formula  symmetry  functional  result
ZnCdMgO₃  Cm  DFT-PBEsol  unit-cell volume 317.9 Å³; number of atoms in the cell 24
Pb5S2I6  C2/m  r2SCAN+rVV10  unit-cell volume (26 atoms) 929.2 Å³